Compound	Symmetry	Case	Functional	Remark	Result
BaSnSb2	I4/mcm	(101) surface, ending in Sb over BaSn	r2SCAN+rVV10	-	WF 3.72 eV
ZrSnSe2S2	Pmn2_1, no. 31	-	r2SCAN+rVV10 shifted to the HSE06 gap	-	calculated absorption onset relative to the band gap 0.89 eV; lowest photon energy with direct absorption coefficient α_dir ≥ 10 μm⁻¹ 1.87 eV; direct optical absorption coefficient α at λ = 589 nm 14 per μm; ideal PCE at 0.5 μm absorber thickness (direct transitions only) 8.0 %
double perovskite Sr2CdTeO6	-	-	DFT (r2SCAN)	-	average Bader charge of Sr 1.64 e; average Bader charge of Cd 1.36 e; average Bader charge of Te 3.40 e; average Bader charge of O -1.34 e
TlAuCl2F2	C2/c, no. 15	-	r2SCAN+rVV10	-	E above hull 92 meV per atom; atomisation energy per atom 2.92 eV atom⁻¹; mass density 6.30 g/cc; formation energy per atom including spin-orbit coupling -1.143 eV atom⁻¹
Nb2Mn3Si	P6_3/mmc, no. 194	-	DFT (r2SCAN)	-	unscreened plasma energy of the conduction electrons 2.57 eV; unscreened plasma energy (minimum over polarisation directions) 2.44 eV; energy of the lowest-lying plasmon 21.11 eV; −Re(ε)/Im(ε) at a wavelength of 633 nm 0.07; solar absorptivity of the opaque material 38 %; VLT (10 nm film) 17 %
KAuPSeS2	C2/m, no. 12	-	r2SCAN+rVV10	-	electron effective mass along the b axis 0.21 m_e; electron effective mass at 4° from the c axis 0.32 m_e; mn* at 4° to the bc-plane normal 1.3 m_e
CsNdP4O12	P21	-	DFT (r2SCAN)	signs depend on the cell's orientation	piezoelectric matrix element e14 (stress-charge form) 0.05 C/m2; piezoelectric matrix element e16 (stress-charge form) 0.08 C/m2; piezoelectric matrix element e21 (stress-charge form) 0.07 C/m2; piezoelectric matrix element e22 (stress-charge form) 0.03 C/m2; piezoelectric matrix element e23 (stress-charge form) -0.02 C/m2; piezoelectric matrix element e25 (stress-charge form) -0.01 C/m2
rhombohedral AgBiSe2	R-3m	-	HSE06 + SOC	-	undoped electrical conductivity over relaxation time along the a axis at room temperature 0.0022 ×10¹⁸ per Ω m s; undoped electrical conductivity over relaxation time along the a axis at 600 K 0.29 ×10¹⁸ per Ω m s; undoped electrical conductivity over relaxation time along the a axis at 900 K 1.9 ×10¹⁸ per Ω m s; intrinsic c-axis conductivity per unit relaxation time (σc/τ) at room temperature 0.0011 ×10¹⁸ per Ω m s; intrinsic c-axis conductivity per unit relaxation time (σc/τ) at T = 600 K 0.14 ×10¹⁸ per Ω m s; intrinsic c-axis conductivity per unit relaxation time (σc/τ) at T = 900 K 0.94 ×10¹⁸ per Ω m s
CaZr2Zn3	P4/mmm	-	DFT (r2SCAN)	-	unscreened plasma energy of the conduction electrons 2.76 eV; unscreened plasma energy (minimum over polarisation directions) 1.87 eV; energy of the lowest-lying plasmon 13.84 eV; solar absorptivity of the opaque material 46 %; VLT (10 nm film) 23 %; hyperbolic bandwidth 0.00 eV
Ca3Al2Ge4	C2/m	-	DFT (r2SCAN)	-	average volume per atom 23.2 Å³/atom
La2Rh4Ge3P	P-4m2	-	DFT (r2SCAN)	-	bulk modulus K 142 GPa
ilmenite-type CuVO3	R-3, no. 148	-	r2SCAN+rVV10	-	average volume per atom 9.7 Å³/atom
MnB	I41/amd	-	DFT (r2SCAN)	-	ε1 at 633 nm 2.5; ε2 at 633 nm 24
Ca2MoInN	P4/mmm	-	optB86b-vdW	doubtful: it includes the strain energy of another functional's geometry	formation energy from the elements -0.46 eV atom⁻¹
TiAl	I4_1/amd, no. 141	-	DFT (r2SCAN)	-	unscreened plasma energy of the conduction electrons 2.95 eV; unscreened plasma energy (minimum over polarisation directions) 2.86 eV; energy of the lowest-lying plasmon 16.56 eV; solar absorptivity of the opaque material 43 %; VLT (10 nm film) 21 %; hyperbolic bandwidth 0.00 eV
Ti4Ni3Pd	R-3m, no. 166	-	DFT (r2SCAN)	-	μ_0M_s 0.25 T; spin polarization P at the Fermi energy 29 %